First-principles data

We ran r2SCAN+U on LaV(PO4)2 [No. 12] and found that its E_form is -2.9 eV atom⁻¹.
When zirconium sulfide (ZrS3) [No. 63] is calculated with HSE06 with spin–orbit coupling, the ratio of a-axis electrical conductivity to relaxation time at 900 K without doping is 5.9e-05 ×10¹⁸ per Ω m s, the b-axis electrical conductivity per relaxation time σ/τ of the undoped material at 900 K is 9.8e-06 ×10¹⁸ per Ω m s and the undoped electrical conductivity over relaxation time along the c axis at 900 K is 0.00023 ×10¹⁸ per Ω m s.
When spinel Ni2GeO4 is calculated with HSE06, the highest spin moment of any atom is 1.712 μ_B. In experiments on Ni2GeO4 (Fd-3m), the ordered moment is 2.2 μB (cubic, for Ni, 4.2 K).
We ran HSE06 on BiMgZnInO6 [No. 33] and found that its calculated smallest direct band-gap energy Eg,dir is 2.20 eV and its calculated band gap with SOC is 2.22 eV.
We ran r2SCAN+rVV10 on HIO3 [P212121] and found that its n-type DOS effective mass is 2.0 m_0, its effective density of states at the conduction band edge at 300 K is 7.3e+19 cm^-3, its energy distance from the lowest conduction band to the next is 0.06 eV, its hole effective mass mh* is 3.1 m_0, its valence-band density-of-states effective mass is 4.8 m_0 and its NV (300 K) is 2.6e+20 cm^-3.
We ran r²SCAN on RuPt3 intermetallic [No. 123] and found that its reflectivity for light of wavelength 450 nm is 73 %, its reflectivity for light of wavelength 550 nm is 75 %, its reflectivity for light of wavelength 633 nm is 78 % and its reflectivity for light of wavelength 650 nm is 79 %.
We ran r²SCAN on BaLuCuSe2S [No. 63] and found that its Bader partial charge averaged over Ba sites is 1.47 e, its Bader partial charge averaged over Lu sites is 1.93 e, its Bader partial charge averaged over Cu sites is 0.37 e, its Bader partial charge averaged over Se sites is -1.24 e and its Bader partial charge averaged over S sites is -1.28 e.
When barium lutetium fluoride (BaLuF5) [No. 15] is calculated with HSE06, the calculated smallest direct band-gap energy Eg,dir is 9.50 eV, the calculated band gap with SOC is 9.46 eV and the calculated Eg^dir (with SOC) is 9.46 eV.
We ran r²SCAN on tungsten nitride (W2N3) [No. 144] and found that its density of states at the Fermi level with spin-orbit coupling is 0.03 per eV per atom and its E_coh with spin-orbit coupling is 6.45 eV atom⁻¹.
When α-PbAlO(BO3) is calculated with B3LYP, the calculated smallest direct band-gap energy Eg,dir is 4.85 eV.
We ran r2SCAN+rVV10 on C14H12F3NO4 [No. 2] and found that its electron band mass is 9.30 m_0.
When sodium calcium rhenium nitride (NaCa2ReN4) [No. 31] is calculated with HSE06, the calculated Eg is 3.9 eV.
When TiTa4Fe5 intermetallic [No. 123] (-1.2% biaxial strain in the (001) plane) is calculated with GGA-PBEsol, the highest spin moment of any atom is 1.062 μ_B and the ⟨σ∥⟩ (tension positive) is -4.057 GPa.
When the (20-3) surface of YRh16Pt7 [Cm] is calculated with r²SCAN, the surface energy γ is 2.2 J m⁻².
We ran r2SCAN+rVV10 on Ti0.85Hf0.15O2 glass (remark: a learned potential made the glass) and found that its ε∞ is 5.39 and its relative permittivity εr (static) is 29.2.
We ran r2SCAN with spin–orbit coupling on hole carriers in barium oxide (BaO) [No. 194] and found that its thermopower at 600 K for a doping level of 1e+18 cm⁻³ is 760 μV K⁻¹, its thermopower at 600 K for a doping level of 1e+19 cm⁻³ is 562 μV K⁻¹, its thermopower at 600 K for a doping level of 1e+20 cm⁻³ is 365 μV K⁻¹ and its thermopower at 600 K for a doping level of 1e+21 cm⁻³ is 180 μV K⁻¹.